| Crystal | Symmetry | System | Functional | Remark | Result |
|---|---|---|---|---|---|
| CuZn3 | Pmmn | - | r2SCAN | - | 3d-projected local density of states at the Fermi level per eV per copper atom 0.062; 3d-projected local density of states at the Fermi level per eV per zinc atom 0.005 |
| SrCa₂Cu₉ | R3̄m | - | r2SCAN | - | CIELAB lightness 82; a* value 4; CIELAB b* 6; CIE 1976 a,b chroma 8 |
| Na₂AgScCl₆ | R3 | - | r2SCAN+rVV10 | - | computed bandgap 3.32 eV |
| MgHfZrZn | P4mm | (110)-oriented surface, 8.7 Å film | HSE06 | doubtful: it includes the strain energy of another functional's geometry | surface energy γ 1.51 J/m² |
| Ba₄N₂HI | R3̄m | - | optB88-vdW | - | ΔHf -1.05 eV per atom |
| Sr₃Sc₂Bi₄ | C2/m | - | r2SCAN + SOC | The undoped crystal's own electrons and holes change the coefficient by 10 μV/K or more up to 10¹⁸ per cm³ at 300 K, up to 10²⁰ at 600 K and up to 10²⁰ at 900 K, and the second set's often at heavier doping and lower temperature too. Those values hang on the gap, and on giving electrons and holes the same relaxation time. r2SCAN usually makes a gap too narrow | S (undoped, highest-σ direction, 300 K) 222 μV/K; S (undoped, highest-σ direction, 600 K) 144 μV/K; S (undoped, highest-σ direction, 900 K) 95 μV/K; intrinsic S at room temperature along the principal axis with the second-largest σ 213 μV/K; intrinsic S at T = 600 K along the principal axis with the second-largest σ 239 μV/K; intrinsic S at T = 900 K along the principal axis with the second-largest σ 198 μV/K |
| SrAu₂Ge₂ | I4/mmm | - | HSE06 | doubtful: it includes the strain energy of another functional's geometry | ΔHf -0.40 eV per atom |
| Sn₃SeTeS | C2 | - | r2SCAN | doubtful: the cells may differ in a second way, such as a distortion that only some of them made, so their differences needn't come from the stated change | maximum phonon frequency at Γ (simulation cell) 189.4 cm⁻¹ |
| weberite-type Sm₃TaO₇ | C222₁ | at 300 K | r2SCAN | - | phonon frequency below which 50% of the heat is carried for a grain size of 100 nm 62 cm⁻¹; phonon frequency below which 90% of the heat is carried for a grain size of 100 nm 204 cm⁻¹ |
| BaNiZn | Pnma | - | r2SCAN | - | average Bader charge of Ba 1.14 e; average Bader charge of Ni -0.60 e; average Bader charge of Zn -0.54 e |
| C₁₈H₁₇ClFNOS | P2₁ | - | r2SCAN+rVV10 | - | m*_DOS (electrons) 6.3 m0; Nc at room temperature 4e+20 per cm³; energy of the next conduction band above the lowest one 0.00 eV; hole effective mass 14 m0; mdh* 7.7 m0; effective density of states in the valence band at room temperature 5.4e+20 per cm³ |
| Ca₄BiSbO | I4mm | conduction-band electrons | HSE06 + SOC | - | peak τ-scaled power factor σS²/τ at room temperature under the constraint abs(S) ≥ 100 μV K⁻¹ 2.7 ×10¹⁰ W/(m K² s); peak τ-scaled power factor σS²/τ at 600 K under the constraint abs(S) ≥ 100 μV K⁻¹ 7.5 ×10¹⁰ W/(m K² s); peak τ-scaled power factor σS²/τ at 900 K under the constraint abs(S) ≥ 100 μV K⁻¹ 26 ×10¹⁰ W/(m K² s) |